DFT results

crystal & symmetry & case & theory & remark & result \\
\hline
cobalt monosilicide & Pnma, orthorhombic & - & AM05 & - & density of states N(E) averaged over approximately E$_F$ ± 0.2 eV 0.545 states/eV per atom \\
rock-salt magnesium selenide & - & Se self-interstitial & r2SCAN with HSE06 band edges & - & unpaired-electron count n$_{unp}$ at a net charge of +2 0.00; unpaired-electron count n$_{unp}$ at a net charge of +1 1; unpaired-electron count n$_{unp}$ at a net charge of 0 0.00 \\
Mg$_2$Rh$_4$GaSi & P4/mmm, tetragonal & - & r²SCAN & - & ε$_2$ at 0.5 eV excluding the intraband (Drude) term 14; ε$_2$ at 0.75 eV excluding the intraband (Drude) term 17; ε$_2$ at 1 eV excluding the intraband (Drude) term 20; ε$_2$ at 1.25 eV excluding the intraband (Drude) term 24; ε$_2$ at 1.5 eV excluding the intraband (Drude) term 23; ε$_2$ at 2 eV excluding the intraband (Drude) term 18 \\
strontium metasilicate & Pm$\bar{3}$m, cubic & uniaxial ε_[110] = -2.4%, ε$_⊥$ = 0 & r²SCAN & - & strain energy 9.723 meV atom⁻¹; uniaxial tensile stress (negative in compression) -13.07 GPa \\
Ca(HF)(AsF6)2 & P21/c & - & r2SCAN shifted to the HSE06 gap & - & 589 nm refractive index for polarization 41° off the c-axis 1.39; refractive index n$_b$ at 589 nm 1.39; refractive index at 589 nm for light polarized at 28° to a 1.40 \\
Ca$_2$ZnWN$_4$ & Pmn2$_1$, orthorhombic & - & r²SCAN & elastically unstable & stiffness matrix element C$_{44}$ 52.8 GPa; stiffness matrix element C$_{55}$ 39.0 GPa; stiffness matrix element C$_{66}$ -7.2 GPa \\
rock-salt thorium monocarbide & Fm$\bar{3}$m, cubic & - & PBEsol + spin-orbit coupling & - & unscreened plasma energy ħω_pl 3.8 eV; r.m.s. band velocity at the Fermi level 0.37 ×10⁶ m/s; logarithmic moment ω$_{ln}$ of the Eliashberg function 27 meV; Allen–Dynes root-mean-square phonon frequency ω$_2$ 32 meV; electron-phonon coupling constant λ times mean square phonon energy 910 meV²; median phonon energy weighted by α²F(ω)/ω 33 meV \\
Ga$_2$NAs & P$\bar{4}$m2, tetragonal & - & GGA-PBEsol & - & lowest optical phonon frequency at Γ (imaginary shown as negative) 104.3 cm^-1 \\
Ba$_3$Fe$_2$PtO$_9$ & P6$_3$mc, hexagonal & - & r2SCAN + spin-orbit coupling & - & magneto-crystalline anisotropy energy density K$_{MCA}$ -0.85 MJ/m³; magnetic anisotropy energy (MAE) -0.53 meV per magnetic atom \\
Ca4SbAs2 & I-42d & - & r2SCAN+rVV10 & - & product of resistivity and electron mean free path along the least favourable axis 33.8 ×10⁻¹⁶ Ω m² \\
C$_{12}$H$_{13}$CdCl$_2$N$_5$ & P$\bar{1}$, triclinic & - & r2SCAN+rVV10 & - & calculated smallest direct gap 3.19 eV \\
GdCuO2 & R-3m & at 600 K & r²SCAN & - & lattice contribution to the thermal conductivity along a within one grain of size 100 nm 4.2 W/m-K; grain-interior phonon thermal conductivity parallel to b at 100 nm grain size 4.2 W/m-K; c-axis κ$_{ph}$ within one 100 nm crystallite 4.5 W/m-K \\
Tm$_3$Sb & P4$_2$/n, tetragonal & - & r2SCAN+rVV10 & - & shear modulus G 35.5 GPa; Young's modulus 90.3 GPa; Poisson's ratio ν 0.27; crystallographic density D$_x$ 9.41 g/cm³; bulk modulus −V(∂P/∂V) 66.0 GPa; universal anisotropy 0.19 \\
CsBa2Cr2F11 & I4/mmm & (103) surface, ending in half a plane of F over 2 F & r2SCAN+U & - & outward relaxation of surface F atoms relative to the slab center -0.19 Å \\
CaRh$_2$O$_4$ & Pnma, orthorhombic & (100) facet & r2SCAN+rVV10 & - & surface energy γ 1.73 J m-2 \\
C$_{14}$H$_{12}$F$_2$N$_6$O$_2$S & P$\bar{1}$, triclinic & - & r2SCAN+rVV10 & - & energy above the convex hull 321 meV atom⁻¹; crystal binding energy relative to isolated atoms 4.92 eV per atom; crystallographic density D$_x$ 1.67 g/cm³ \\